Computed values

KLiZnTe2 [I-4m2]
functional: PBEsol
volume of the unit cell: 274.4 Å³
number of atoms in the cell: 10
volume per atom: 27.44 Å³

Ti5HfCN5 [P3m1]
functional: GFN1-xTB (tight binding)
unit cell volume: 114.3 Å³
number of formula units Z: 1
volume per atom: 9.529 Å³

Ti2NbSn [P4/mmm]
functional: r²SCAN+D3(BJ)-ATM
unit cell volume (Z = 1): 71.86 Å³

InGa2 [I41/amd]
functional: HISS
volume of the unit cell (12 atoms): 255.8 Å³
volume per atom: 21.32 Å³

SnP2F2 [Pm]
functional: optB86b-vdW
unit cell volume: 186.8 Å³
number of formula units Z: 2

MoH2Br8 [C2/m]
functional: r²SCAN+rVV10
unit cell volume (Z = 2): 579.9 Å³

Sr2Ta3N6 [C2/m]
functional: PBE
unit-cell volume: 309.1 Å³
number of formula units Z: 2

ThSbF [P-6m2]
functional: r²SCAN+rVV10
unit cell volume (3 atoms): 68.49 Å³